First-principles data

- amorphous Hf55Nb45 oxide: r2SCAN+rVV10 (remark: a learned potential made the glass) site-averaged Hf Born charge 5.28 e, site-averaged Nb Born charge 5.99 e, site-averaged O Born charge -2.51 e
- melt-quenched amorphous SiTeO$_x$ (Si:Te = 30:70): r2SCAN+rVV10 (remark: a learned potential made the glass) site-averaged O Born charge -2.07 e, site-averaged Si Born charge 3.72 e, site-averaged Te Born charge 4.29 e
- melt-quenched amorphous HfAlNbO$_x$ (Hf:Al:Nb = 76:19:5): r2SCAN+rVV10 (remark: a learned potential made the glass) site-averaged Al Born charge 3.03 e, site-averaged Hf Born charge 4.97 e, site-averaged Nb Born charge 5.53 e, site-averaged O Born charge -2.40 e
- amorphous Ga40Sn33In27 oxide: r2SCAN+rVV10 (remark: a learned potential made the glass) site-averaged Ga Born charge 3.06 e, site-averaged In Born charge 3.32 e, site-averaged O Born charge -2.07 e, site-averaged Sn Born charge 4.03 e
- amorphous Zn77Ge13W10 oxide: r2SCAN+rVV10 (remark: a learned potential made the glass) site-averaged Ge Born charge 3.32 e, site-averaged O Born charge -1.96 e, site-averaged W Born charge 5.07 e, site-averaged Zn Born charge 2.17 e
- melt-quenched amorphous Zr$_{0.5}$Nb$_{0.35}$Ti$_{0.15}$O$_x$: r2SCAN+rVV10 (remark: a learned potential made the glass) site-averaged Nb Born charge 6.03 e, site-averaged O Born charge -2.57 e, site-averaged Ti Born charge 4.89 e, site-averaged Zr Born charge 5.49 e
- melt-quenched amorphous Si$_{0.39}$Hf$_{0.37}$Al$_{0.24}$O$_x$: r2SCAN+rVV10 (remark: a learned potential made the glass) site-averaged Al Born charge 2.89 e, site-averaged Hf Born charge 4.54 e, site-averaged O Born charge -1.96 e, site-averaged Si Born charge 3.39 e
- melt-quenched amorphous Zr$_{0.5}$Nb$_{0.3}$La$_{0.2}$O$_x$: r2SCAN+rVV10 (remark: a learned potential made the glass) site-averaged La Born charge 4.44 e, site-averaged Nb Born charge 5.67 e, site-averaged O Born charge -2.55 e, site-averaged Zr Born charge 5.29 e
- melt-quenched amorphous zinc tin oxide (Zn$_{0.58}$Sn$_{0.42}$O$_{1.42}$): r2SCAN+rVV10 (remark: a learned potential made the glass) site-averaged O Born charge -2.07 e, site-averaged Sn Born charge 3.99 e, site-averaged Zn Born charge 2.19 e
- melt-quenched amorphous La$_{0.49}$Si$_{0.23}$Zr$_{0.16}$Sc$_{0.12}$O$_x$: r2SCAN+rVV10 (remark: a learned potential made the glass) site-averaged La Born charge 4.12 e, site-averaged O Born charge -2.34 e, site-averaged Sc Born charge 3.57 e, site-averaged Si Born charge 3.24 e, site-averaged Zr Born charge 4.75 e
- melt-quenched amorphous Sb–Se–S (5 at.% Sb, 61 at.% Se and 34 at.% S): r2SCAN+rVV10 (remark: a learned potential made the glass) site-averaged S Born charge -0.31 e, site-averaged Sb Born charge 2.55 e, site-averaged Se Born charge -0.03 e
- melt-quenched amorphous Bi$_{0.61}$Ta$_{0.39}$O$_x$: r2SCAN+rVV10 (remark: a learned potential made the glass) site-averaged Bi Born charge 4.25 e, site-averaged O Born charge -2.62 e, site-averaged Ta Born charge 5.98 e